First-principles data

We ran r2SCAN meta-GGA on calcium zirconium borate (CaZr(BO<sub>3</sub>)<sub>2</sub>) in No. 148 and found that its cell volume V (hexagonal axes, Z = 3) is 339.9 Å³. We ran LC-ωPBE on Ca<sub>2</sub>TlIO<sub>6</sub> in No. 146 and found that its cell volume V (hexagonal axes, 30 atoms) is 464.0 Å³. We ran DFT (PBEsol) on TiSn<sub>2</sub>GeO<sub>8</sub> in No. 2 and found that its cell volume V is 132.3 Å³, its number of formula units Z is 1 and its volume per atom is 11.03 Å³. We ran r2SCAN+rVV10 on CdAlCl4 in P-1 and found that its cell volume V (12 atoms) is 320.3 Å³ and its volume per atom is 26.69 Å³. We ran r2SCAN meta-GGA on W<sub>3</sub>Be<sub>2</sub>B<sub>2</sub> in No. 71 and found that its cell volume V is 141.8 Å³, its number of formula units Z is 2 and its volume per atom is 10.13 Å³. We ran r2SCAN+U on Gd2Ti2O7 in Fd-3m and found that its cell volume V is 1057 Å³ and its number of formula units Z is 8. When CaCdSiSe<sub>4</sub> in No. 40 is calculated with r2SCAN+rVV10, the cell volume V (28 atoms) is 712.0 Å³ and the volume per atom is 25.43 Å³. When LaY3Al4O12 in R32 is calculated with r2SCAN meta-GGA, the cell volume V (hexagonal axes) is 619.2 Å³ and the number of formula units Z is 3. We ran r2SCAN meta-GGA on Zr<sub>9</sub>O<sub>10</sub> in No. 5 and found that its cell volume V (38 atoms) is 474.6 Å³. When Ti<sub>5</sub>Ni<sub>4</sub>Al in No. 123 is calculated with r2SCAN+rVV10, the cell volume V (10 atoms) is 138.4 Å³. We ran r2SCAN meta-GGA on YIn<sub>4</sub>N<sub>5</sub> in No. 4 and found that its cell volume V is 321.2 Å³ and its number of formula units Z is 2. We ran HSE06+D3(BJ) on NbSe2 in Cm and found that its cell volume V (Z = 2) is 121.0 Å³ and its volume per atom is 20.17 Å³.